Q: What does PBEsol+DMFT at 600 K with a fixed double counting give for FeMn$_{3}$B$_{2}$ in Fmm2 (double counting: fixed, bands: pbesol, kelvin: 600)?
A: The percentage of magnetic-ion-derived states at the poorer edge of the DMFT gap E$_{g}$, reported as 0 if E$_{g}$ is zero or set by a wide band is 0.00 %.